Simulation summary

With the Bethe-Salpeter equation (on r²SCAN's bands), we obtain for titanium tin oxide (Ti3SnO8) [P2] (gap: HSE06) a BSE binding energy of the lowest singlet exciton of 0.503 eV, a splitting between the lowest singlet and the lowest bright exciton of 0.000 meV, an E(first non-dark singlet) − E(S1) of 0.000 meV, a total oscillator strength f_tot of the first bright exciton of 1.41 per nm³, a lowest bright exciton oscillator strength for optimally polarised light of 4.2 per nm³ and a ΔEST of 48.8 meV. Calculations on magnesium cadmium oxide (Mg3CdO4) [P3m1] with PBEsol yield a lowest q = 0 optical phonon frequency ν_opt (minus sign if imaginary) of 59.86 cm⁻¹.